Computed values

β-CuPd was studied in PBEsol, where its conventional cell volume (Z = 1) equals 25.99 Å³.
Within PBE, Sc2ZnPb (P4/mmm) is found to have a conventional cell volume of 86.10 Å³ and a number of atoms in the cell of 4.
Within r2SCAN+rVV10, Na2CeSnI8 (P2/m) is found to have a conventional cell volume of 485.2 Å³ and a number of atoms in the cell of 12.
famatinite Cu3SbS4 (I-42m) was studied in PET-MAD-S 1.6 (machine-learned potential), where its conventional cell volume equals 309.9 Å³ and its number of formula units Z equals 2.
Within HISS, TiGaSi (Cmcm) is found to have a conventional cell volume of 175.3 Å³ and a number of formula units Z of 4.
Within r2SCAN+rVV10, r-BS is found to have a conventional cell volume (hexagonal axes) of 164.8 Å³, a number of formula units Z of 6 and a volume per atom of 13.73 Å³.
Ag2Ga2STe3 (C2) was studied in HSE06, where its conventional cell volume equals 453.8 Å³ and its number of atoms in the cell equals 16.
Within PBEsol, W2B (I4/mcm) is found to have a conventional cell volume (Z = 4) of 145.6 Å³.
Mn2Ga2AlIn (Cm) was studied in r²SCAN (remark: doubtful), where its conventional cell volume (48 atoms) equals 850.4 Å³ and its volume per atom equals 17.72 Å³.
Within r²SCAN, LaHf3N5 (Cmcm) is found to have a conventional cell volume of 474.1 Å³, a number of formula units Z of 4 and a volume per atom of 13.17 Å³.
Within r2SCAN+rVV10, Dy2CCl2 (P-3m1) is found to have a conventional cell volume (5 atoms) of 107.7 Å³.
HfZrMo2O8 (C222) was studied in MACE-MPA-0 (machine-learned potential), where its conventional cell volume equals 340.4 Å³, its number of atoms in the cell equals 24 and its volume per atom equals 14.18 Å³.